We ran r²SCAN+rVV10 on a-(Ta2O5)0.486(Nb2O5)0.383(GeO2)0.131 (remark: a learned potential made the glass; this method failed its lab check; its conductivities tend to be low) and found that its κAF at 600 K is 0.784 W/(m·K). When a-Sb35Te30Se35 (at.%) is calculated with r²SCAN+rVV10 (remark: a learned potential made the glass; this method failed its lab check; its conductivities tend to be low), the κAF at 100 K is 0.149 W/(m·K), the κAF at 150 K is 0.157 W/(m·K), the κAF at 200 K is 0.160 W/(m·K), the κAF at 250 K is 0.161 W/(m·K), the κAF at 400 K is 0.163 W/(m·K) and the κAF at 500 K is 0.163 W/(m·K).